Simulation summary

trigonal ordered HfS0.5Se1.5 (P-3m1), freestanding sheet, thickness of 2 layers; PBE+D3(BJ); cleaving energy 0.43 J/m^2